First-principles data

PON in I2_12_12_1, orthorhombic was studied in r2SCAN shifted to the HSE06 gap, where its a-axis refractive index at 589 nm equals 1.71, its index of refraction for b-polarized light (589 nm) equals 1.81 and its nc(589 nm) equals 1.72. Ba2Rh3IrGe4 in P-4m2, tetragonal was studied in r²SCAN, where its intraband plasma frequency equals 3.09 eV, its rms band velocity at the Fermi level equals 5.98 ×10⁵ m/s, its figure of merit ρ0λ equals 32.5 ×10⁻¹⁶ Ω m², its lowest free-carrier plasma energy equals 2.62 eV, its largest principal plasma frequency equals 3.86 eV and its electrical resistivity times electron mean free path (ρ·λ) for transport along the best axis equals 24.4 ×10⁻¹⁶ Ω m². MgLaPt2Al2 in P-3m1, trigonal was studied in rev-vdW-DF2 (remark: doubtful: it includes the strain energy of another functional's geometry), where its formation energy equals -0.92 eV atom⁻¹. Sn3TeS8 in R-3m, rhombohedral was studied in r2SCAN + spin-orbit coupling (remark: The undoped crystal's own electrons and holes change the coefficient by 10 μV/K or more up to 10¹⁹ per cm³ at 600 K and up to 10¹⁹ at 900 K, and the second set's often at heavier doping and lower temperature too. Those values, of which some even have their sign reversed, hang on the gap, and on giving electrons and holes the same relaxation time. r2SCAN usually makes a gap too narrow. HSE06 gives these bands a gap of 0.96 eV), where its intrinsic carrier concentration at room temperature equals 1e+15 cm^-3, its intrinsic carrier concentration at 600 K equals 6.2e+17 cm^-3 and its intrinsic carrier concentration at 900 K equals 6.5e+18 cm^-3. Within r²SCAN, the (110) surface of VNbO4 in C2/m (11.0 Å film) is found to have a CBM depth below vacuum of 4.18 eV. Within GGA-PBEsol, CoCu11 in C2/m, monoclinic is found to have a formation energy of 0.05 eV atom⁻¹. luzonite Ga3AlAs4 in P-43m, cubic was studied in ensemble Monte Carlo (on r2SCAN's valleys corrected by HSE06), where its electron drift velocity reduction from E_peak to 2E_peak equals 12 %, its electron peak velocity v_peak equals 1.38 10⁷ cm/s, its electric field to reach 90% of the maximum electron drift velocity equals 3.9 kV/cm, its electron mobility parallel to the electric field (Monte Carlo) equals 5300 cm²/(V s), its average electron energy at 100 kV/cm equals 0.566 eV and its average electron velocity over the first 50 nm at 100 kV/cm equals 3.60 10⁷ cm/s. Within r²SCAN, Zr6ON in R32, rhombohedral is found to have a plasma energy ħω_p of 2.0 eV, a vF,rms of 0.19 ×10⁶ m/s, a N_↑(EF) + N_↓(EF) of 0.76 per eV per atom, an electron-phonon coupling strength of 0.54, a transport EPC parameter of 0.52 and a phonon energy at which the cumulative transport electron-phonon coupling reaches half its total of 20 meV. Ge3Si3C2 in Pmm2, orthorhombic (under an applied pressure of 4.5 GPa) was studied in GFN1-xTB (tight binding), where its mean atomic volume equals 16.5 Å³/atom. monolayer SnO on Al(111) was studied in r2SCAN+rVV10, where its unrelaxed separation energy per unit area equals 0.469 J/m^2, its interlayer distance equals 2.791 Å, its contact work function equals 4.114 eV and its vacuum-level shift ΔE_vac upon sheet adsorption equals -0.304 eV. Y5ScPt3Pd3 in Imm2, orthorhombic was studied in MACE-MPA-0 (machine-learned potential), where its minimum optical phonon frequency ω_min at the Γ point (imaginary modes negative) equals 35.85 cm⁻¹. Within GGA-PBEsol, a Zn-for-Bi substitution (Zn_{Bi}) in LiSn2BiSe4 in P2/m, monoclinic (site fraction 1/4) (remark: doubtful) is found to have a substitution energy E_sub of 0.23 eV. Fe3B7O14 in Cc, monoclinic was studied in r2SCAN+U, where its square root of the a-axis mean-square displacement of O at 298 K equals 0.063 Å, its √⟨u_b²⟩ of O at 298 K equals 0.063 Å and its rms displacement of O along c at 298 K equals 0.068 Å. Within r²SCAN, FeCoPt4 in P21/m is found to have a net spin moment of 1.09 Bohr magnetons per atom. Within r²SCAN, a (100)-oriented BaCuV2O7 surface in Pnma, orthorhombic (outermost layer Ba, subsurface 2 O, from the bulk band edges) is found to have a surface ionization potential of 4.52 eV. HfTi2Ni4Sb4 in Ama2 was studied in HSE, where its crystal density equals 8.133 g/cc, its mean nearest-neighbour (NN) spacing equals 2.496 Å, its a-axis lattice constant equals 8.349 Å, its lattice parameter b equals 8.348 Å, its unit-cell edge length c equals 11.67 Å and its mean distance between the nickel site and the 7 closest atoms equals 2.535 Å. Within r²SCAN, VAlB4 in P6/mmm, hexagonal is found to have an imaginary part of the dielectric constant due to interband transitions at 0.5 eV of 38, an imaginary part of the dielectric constant due to interband transitions at 0.75 eV of 38, an imaginary part of the dielectric constant due to interband transitions at 1 eV of 33, an imaginary part of the dielectric constant due to interband transitions at 1.25 eV of 28, an imaginary part of the dielectric constant due to interband transitions at 1.5 eV of 25 and an imaginary part of the dielectric constant due to interband transitions at 2 eV of 22. SbOBr in C2/m, monoclinic was studied in r2SCAN+rVV10 shifted to the HSE06 gap, where its n(589 nm) at 36° from c equals 2.10, its index of refraction for b-polarized light (589 nm) equals 2.26 and its index of refraction at 17° to the a-axis for a wavelength of 589 nm equals 2.57. Within r2SCAN+rVV10, C12H8Cu2N4S3 in P2/c, monoclinic is found to have a layer thickness between outermost atomic planes of 3.58 Å, an interlayer distance in the bulk crystal of 4.82 Å and a closest atomic contact between neighboring layers of 2.77 Å. Within r2SCAN with HSE06 band edges, monoclinic BaBiO3 in C2/m, monoclinic is found to have a p-type Fermi-level pinning energy relative to the valence band maximum of 0.45 eV. In3GaP4 in I-42m, tetragonal (temperature: 300) was studied in HSE, where its HSE06 BTE lattice thermal conductivity κL in the best-conducting direction at room temperature equals 46.63 W/m-K, its mean phonon thermal conductivity κph at room temperature for isotopically pure material (Boltzmann transport, HSE06) equals 46.75 W/m-K, its fraction of the scattering of heat-carrying phonons arising from four-phonon (4ph) processes in an HSE06 Boltzmann transport calculation at room temperature equals 22.0 %, its mean free path above which phonons carry half of the heat at room temperature (Boltzmann transport, HSE06) equals 538.1 nm, its BTE-calculated a-axis lattice thermal conductivity κL at room temperature at the HSE06 level equals 46.63 W/m-K and its lattice thermal conductivity along the b axis at room temperature from the Boltzmann transport equation with HSE06 equals 46.63 W/m-K. CsRb2Ir3S6 in Cm (+2% biaxial strain in the (001) plane, other dimensions held) was studied in r²SCAN, where its total energy per atom referenced to zero strain equals 11.28 meV per atom and its mean in-plane stress σ∥ (positive = tensile) equals 3.989 GPa. a (11-2)-oriented YScGeO5 surface in C2/c, monoclinic (outermost layer O, subsurface O and O) was studied in r²SCAN, where its ESS − EV (filled surface states) equals 0.18 eV and its mean tensile surface stress (τ11 + τ22)/2 equals -1.1 N/m. a (10-10)-oriented NH4In(HPO3)2 surface in P6_3mc, hexagonal (outermost layer a half layer of H2P2, subsurface O, from the bulk band edges) was studied in HSE, where its surface ionization potential equals 7.41 eV. Within evGW0@PBEsol, PF3 in Ama2, orthorhombic (under an applied pressure of 2 GPa) is found to have a calculated electronic band gap of 10.08 eV. As measured, RbBr (Fm-3m) has a refractive index of 1.532 (at 2000 nm) and an electronic permittivity of 2.34 (298 K). Within r2SCAN+rVV10 shifted to the HSE06 gap, rock-salt RbBr in Fm-3m is found to have a n∞ of 1.60, a high-frequency relative permittivity of 2.56, a refractive index at 589 nm of 1.62, an Abbe number of 39, a direct optical absorption onset E_onset at 1 μm⁻¹ of 5.54 eV and a calculated energy difference ΔE (absorption onset minus band gap) of 0.01 eV. ZrSHCl in R3m, rhombohedral (-1.2% uniaxial strain parallel to [1-100]) was studied in PET-OMat-S+D3(BJ) (machine-learned potential), where its minimum optical phonon frequency ω_min at the Γ point (imaginary modes negative) equals 185.3 cm⁻¹. Within r²SCAN, TiBiSb in Ima2 is found to have a formation energy of -0.28 eV atom⁻¹. Sc3Ni4Zn in R-3m, rhombohedral was studied in r²SCAN, where its imaginary part of the dielectric constant due to interband transitions at 3 eV equals 12 and its imaginary part of the dielectric constant due to interband transitions at 5 eV equals 11. a (100)-oriented HfNi2Pt surface in P4/mmm, tetragonal (outermost layer NiPt, subsurface HfNi) was studied in r²SCAN, where its work function equals 4.82 eV. Ca2IrGaO6 in C2/m, monoclinic (+1.5% (010) biaxial strain, out-of-plane dimension fixed) was studied in GAM, where its density of states within about 0.2 eV of the Fermi energy equals 0.411 states/eV per atom, its degree of spin polarisation around EF equals -90.94 % and its maximum local spin moment equals 1.048 μB. Within r2SCAN + spin-orbit coupling, Y2GeNbN5 in Cmc2_1, orthorhombic (remark: The undoped crystal's own electrons and holes change the coefficient by 10 μV/K or more up to 10¹⁸ per cm³ at 600 K and up to 10¹⁹ at 900 K, and the second set's often at heavier doping and lower temperature too. Those values, of which some even have their sign reversed, hang on the gap, and on giving electrons and holes the same relaxation time. r2SCAN usually makes a gap too narrow. HSE06 gives these bands a gap of 1.09 eV) is found to have an intrinsic σ/τ along c at room temperature of 1.3e-05 ×10¹⁸ per Ω m s, an intrinsic σ/τ along c at 600 K of 0.011 ×10¹⁸ per Ω m s and an intrinsic σ/τ along c at 900 K of 0.14 ×10¹⁸ per Ω m s.